First-principles data

At the PBE level, CrTiN2 (P4/mmm) shows a cell volume V (Z = 1) of 36.84 Å³. According to SevenNet-l3i5 (machine-learned potential), TiAg (Pm-3m) has a cell volume V of 35.03 Å³ and a number of formula units Z of 1. At the EAM (force field) level, FeCoPd4Ni10 (C2/m) shows a cell volume V (Z = 2) of 393.6 Å³. According to r2SCAN, HfTiMnIn (P4mm) has a cell volume V (4 atoms) of 72.52 Å³ and a volume per atom of 18.13 Å³. At the PET-MAD-S 1.6 (machine-learned potential) level, orthorhombic zinc silicon nitride shows a cell volume V (16 atoms) of 164.5 Å³. According to r2SCAN, WCo2Ni (P4/mmm) has a cell volume V of 46.04 Å³ and a number of atoms in the cell of 4. According to rVV10, FeCo3 (P-6m2) has a cell volume V of 44.80 Å³ and a number of formula units Z of 1. At the HSE06 level, Mg3S2Se (Immm) shows a cell volume V of 221.7 Å³ and a number of atoms in the cell of 12. According to vdW-DF-cx, AuBrCl (P21/m) has a cell volume V (Z = 2) of 159.0 Å³ and a volume per atom of 26.51 Å³. According to r2SCAN+U, CuZnV2O6 (P1) has a cell volume V (10 atoms) of 101.4 Å³. At the r2SCAN+rVV10 level, KThIr3Ge3 (P4/nmm) shows a cell volume V of 324.0 Å³ and a number of atoms in the cell of 16. According to r2SCAN, Ag2AlO2 (R-3m) has a cell volume V (hexagonal axes) of 175.7 Å³ and a number of formula units Z of 3. At the r2SCAN level, Hf4MoGe3 (I4/mcm) shows a cell volume V (32 atoms) of 572.1 Å³. According to rev-vdW-DF2, SeOH2 (Pca21) has a cell volume V of 195.8 Å³, a number of atoms in the cell of 16 and a volume per atom of 12.24 Å³. According to PBE, matlockite-type barium hydride bromide has a cell volume V (Z = 2) of 155.0 Å³. At the SevenNet-l3i5 (machine-learned potential) level, CdZnSn2O6 (R3) shows a cell volume V (hexagonal axes) of 381.9 Å³ and a number of formula units Z of 3. At the PET-OMat-S (machine-learned potential) level, R8 Si (R-3) shows a cell volume V (hexagonal axes, 24 atoms) of 437.9 Å³ and a volume per atom of 18.25 Å³. According to r2SCAN, β-lanthanum pentaborate has a cell volume V (60 atoms) of 597.0 Å³. According to PBEsol, CsLi2BiBr6 (R-3) has a cell volume V (hexagonal axes, Z = 3) of 1073 Å³. At the SevenNet-0 (machine-learned potential) level, Pt8AgAu (P2/m) shows a cell volume V of 160.5 Å³ and a number of atoms in the cell of 10. At the PBEsol level, Ca4Pd3Cu (Pmm2) shows a cell volume V of 181.4 Å³, a number of formula units Z of 1 and a volume per atom of 22.68 Å³. At the BEEF-vdW level, aluminium(II) oxide (I4/mmm) shows a cell volume V of 105.0 Å³, a number of formula units Z of 4 and a volume per atom of 13.13 Å³. According to PBEsol, Ti2Ga (P63/mmc) has a cell volume V (Z = 2) of 93.42 Å³ and a volume per atom of 15.57 Å³. According to r2SCAN, LuNiF6 (R-3) (remark: doubtful: the cell isn't fully relaxed) has a cell volume V (hexagonal axes) of 322.1 Å³, a number of atoms in the cell of 24 and a volume per atom of 13.42 Å³. According to MACE-MPA-0 (machine-learned potential), Ge5C (I-4m2) has a cell volume V (12 atoms) of 225.9 Å³ and a volume per atom of 18.82 Å³. At the optB88-vdW level, CuAu-ordered GaAlN2 shows a cell volume V of 44.66 Å³ and a number of formula units Z of 1. According to r2SCAN, Hf3MoN6 (P1) has a cell volume V of 247.0 Å³ and a number of formula units Z of 2. At the r2SCAN level, In2Ga3As2Sb3 (Imm2) shows a cell volume V of 574.2 Å³ and a number of formula units Z of 2. According to LDA, ferroelectric orthorhombic hafnium(IV) oxide has a cell volume V (12 atoms) of 128.6 Å³ and a volume per atom of 10.72 Å³. According to PBEsol, MgZrAl (P-62m) has a cell volume V of 175.5 Å³, a number of atoms in the cell of 9 and a volume per atom of 19.50 Å³. At the r2SCAN level, Pb3TaSn2O9 (P-3m1) shows a cell volume V of 207.6 Å³ and a number of formula units Z of 1. According to MACE-MPA-0+D3(BJ) (machine-learned potential), nitratine (nitrate of soda) (R-3c) has a cell volume V (hexagonal axes, Z = 6) of 379.3 Å³.